Calculated properties

When PtSnS3 (space group Pnma, No. 62) is calculated with r²SCAN+rVV10, the energy above hull (E_hull) is 101 meV atom⁻¹, the atomisation energy per atom is 4.20 eV atom⁻¹, the density of states at the Fermi energy is 0.07 per eV per atom, the bare linear specific-heat coefficient γb is 0.75 mJ/(mol K²), the density ρ is 6.58 g/cm3 and the ΔHf (incl. SOC) is -0.439 eV atom⁻¹.
When Y4Co4InGa (space group P4/m, No. 83) is calculated with PBEsol+DMFT, the Sommerfeld coefficient γ is 33.20 mJ/(mol K²).